DFT results

crystal, symmetry, method, remark, net magnetisation per formula unit [μ_B]
K5Cu7O6, Immm, HSE06, -, 0.00
CuMn2O6, P-31m, r2SCAN, -, 3.00
LiNiAlSi, F-43m, PBE, -, 0.00
CaHg(CO3)2, R-3, r2SCAN, -, 0.00
MnFeNi, Fmm2, PBE, -, 0.00
CsFe2PuCl8, C2, r²SCAN+U+rVV10, -, 3.0
NiO, R-3m, DD-PBE0, -, 0.00
Ba2DyV3O11, P2_1/c, r2SCAN, 4f moments left out, 0.00
K2ThMo3O12, C2/c, r2SCAN, -, 0.00
Ta3Bi5, P4/mmm, r²SCAN+rVV10, -, 0.00
Ba2CrWO6, I4/mmm, r²SCAN+U+rVV10, -, 0.00
BiCu3S4, Pmn21, r2SCAN, -, 0.00
Y2HfSi, Pbcm, r2SCAN, the magnetic order is undecided, 0.6
DyNbS4, I-4m2, PBEsol, another spin order may be lower, 5.04
BaCdV2O6, Fm-3m, r2SCAN, -, 1.95
SrZnAl3, I4mm, r2SCAN, -, 0.00